DFT results

[r²SCAN] CaHfAsP in R3m: Fermi-level DOS including spin-orbit effects = 0.11 per eV per atom
[r²SCAN] orthorhombic YBiGeO5 in Pbca: r2SCAN-calculated gap in the absence of spin-orbit effects = 4.06 eV